Calculated properties

## GaAl5O9 (space group #147), partner: Ni(111)
r2SCAN+rVV10 results
r2SCAN+rVV10 work of adhesion Wad with Ni(111): 1.62 J/m2
Wad/W_coh with Ni(111) (r²SCAN+rVV10): 0.33
Ni(111) interface energy σ_int from r2SCAN+rVV10: 2.48 J/m2